Calculated properties

At the DFT-r2SCAN level, ordered Ba₀.₇₅Sr₀.₂₅ (P4/mmm, #123) shows a mean Fermi velocity of 2.757 10⁵ m/s, a Drude plasma energy (mean over directions) of 2.270 eV, a Drude plasma energy (in the basal plane) of 2.339 eV, a Drude plasma energy (along c) of 2.124 eV, a resistivity times mean free path, ρλ (mean over directions) of 33.17 10⁻¹⁶ Ω m² and a resistivity times mean free path, ρλ (in the basal plane) of 31.19 10⁻¹⁶ Ω m².
According to DFT-r2SCAN, ordered Ba₀.₂Sr₀.₈ (R-3m, #166) has a density of 2.74 g/cm³.
At the DFT-r2SCAN level, Ta₃WMn₈ (P1, #1) shows a nearest neighbours (Mn–Mn) of 2.35 Å, a nearest neighbours (Ta–Mn) of 2.75 Å and a nearest neighbours (W–Mn) of 2.75 Å.
At the DFT-PBEsol level, isoferroplatinum (FePt₃) (-1.6% biaxial strain in the (001) plane) (remark: not the ground state) shows a density of 18.82 g/cm³, a mean distance to the nearest neighbour of 2.683 Å, a shortest distance from Fe to its first shell of neighbours of 2.683 Å, a longest distance from Fe to its first shell of neighbours of 2.731 Å and a strain normal to the (001) plane of 1.841 %. In the lab, unstrained FePt3 (isoferroplatinum, Pm-3m) shows a density of 18.41 g/cm³ (calculated from X-ray cell).
At the r2SCAN+rVV10 level, CuTa₂S₆ (C2/m, #12) shows an electrons per atom (filled shells, Cu 3d) of 9.5, a band centre from the Fermi level (filled shells, Cu 3d) of -3.73 eV, an electrons per atom (filled shells, Ta 5d) of 3.6, an electrons per atom (filled shells, S 3p) of 4.5 and a band centre from the Fermi level (filled shells, S 3p) of -3.45 eV.
At the r2SCAN with HSE06's shift level, amorphous aluminum silicon oxide (Al₀.₇₈Si₀.₂₂O₁.₆₁) (remark: a learned potential made the glass) shows a theoretical Tauc gap of 5.908 eV and a refractive index at 633 nm of 1.642.
At the r2SCAN shifted to the HSE06 gap level, BaTeO₃ (Pnma, #62) shows a refractive index at long wavelengths of 1.87, an electronic permittivity of 3.48, a refractive index at 589 nm of 1.91, a birefringence at long wavelengths of 0.119, a birefringence at 589 nm of 0.131 and a Abbe number of 30.
According to DFT-r2SCAN, Al₂Sn(BO₃)₂F₂ (I4₁/amd, #141) has a mean phonon frequency (Al) of 442 cm-1, a mean phonon frequency (Sn) of 127 cm-1, a mean phonon frequency (B) of 929 cm-1, a mean phonon frequency (O) of 550 cm-1 and a mean phonon frequency (F) of 354 cm-1.
According to DFT-r2SCAN, Li2CePN (I4/mcm) has a mean Bader charge (Li) of 0.87 e, a mean Bader charge (Ce) of 1.81 e, a mean Bader charge (P) of -1.84 e and a mean Bader charge (N) of -1.71 e.
According to DFT-r2SCAN, PdAl (P2₁3, #198) has a rms displacement along one axis at 0 K (Pd) of 0.035 Å and a rms displacement along one axis at 0 K (Al) of 0.050 Å.
According to r2SCAN+U, Cs₂VW₃O₁₂ (R-3m, #166) has a quadrupole coupling size (V) of 11.1 MHz, a highest NQR line (V) of 2.38 MHz, a field gradient Vzz (W) of -36.2 ×10²¹ V/m² and a field gradient's asymmetry (W) of 0.19.
At the r2SCAN+rVV10 level, Sr₄As₂O (I4/mmm, #139) shows a volume of 27.1 Å³/atom.